{"formula": "VSnS4", "sg": "Pmn21", "case": "sheet, 2 layers", "xc": "rVV10", "remark": "doubtful: the cells may differ in a second way, such as a distortion that only some of them made, so their differences needn't come from the stated change", "DOS near E_F (about ±0.2 eV) [states/eV per atom]": 0.379}
{"formula": "fluorite-type strontium dichloride", "sg": "Fm-3m, no. 225", "case": "conduction electrons", "xc": "r²SCAN+SOC", "Seebeck coefficient α for a doping density of 1e+18/cm³ at 300 K [μV/K]": -559, "Seebeck coefficient α for a doping density of 1e+19/cm³ at 300 K [μV/K]": -362, "Seebeck coefficient α for a doping density of 1e+20/cm³ at 300 K [μV/K]": -177, "Seebeck coefficient α for a doping density of 1e+21/cm³ at 300 K [μV/K]": -51}